DFT results

LiBaP [P6_3/mmc, No. 194]; r²SCAN; computed band-gap energy: 1.37 eV